{"formula": "NASICON-type NaZr2(PO4)3", "xc": "r2SCAN+rVV10", "calculated minimum vertical gap between the valence and conduction bands [eV]": 4.98}
{"formula": "Cd(OH)Br", "sg": "P63mc", "xc": "HSE06 hybrid DFT", "calculated minimum vertical gap between the valence and conduction bands [eV]": 2.90}
{"formula": "Ba2Ge", "sg": "Pnma", "xc": "HSE06 hybrid DFT", "calculated minimum vertical gap between the valence and conduction bands [eV]": 0.30}
{"formula": "ThGeO4", "sg": "I41/amd", "experimental value": "density = 7.08 g/cm³ (zircon (β), directly measured density)", "xc": "HSE06 hybrid DFT", "calculated minimum vertical gap between the valence and conduction bands [eV]": 6.01, "calculated density [g/cc]": 7.14, "energy relative to competing phases [meV per atom]": -33}
{"formula": "NaTaTeO6", "sg": "P21", "xc": "HSE06 hybrid DFT", "calculated minimum vertical gap between the valence and conduction bands [eV]": 4.17}
{"formula": "Cs2TcF6", "sg": "P-3m1", "xc": "r2SCAN meta-GGA", "calculated minimum vertical gap between the valence and conduction bands [eV]": 2.88}
{"formula": "KTaSiO5", "sg": "Cm", "xc": "PBE0", "calculated minimum vertical gap between the valence and conduction bands [eV]": 5.43, "calculated band-gap energy (incl. SOC) [eV]": 5.34, "calculated density [g/cc]": 4.88}
{"formula": "BiSb3O4F12", "sg": "P1", "xc": "HSE06+D3", "calculated minimum vertical gap between the valence and conduction bands [eV]": 3.50, "calculated density [g/cc]": 5.14, "energy relative to competing phases [meV per atom]": 154}